Computed values

crystal	space group	theory	volume of the unit cell (28 atoms) [Å³]
Ca4 P2 Te1	I-42d, #122	r2SCAN+rVV10	713.2